Computed values

CsB4CN3 (space group #63) by r2SCAN -> volume 15.2 Å³/atom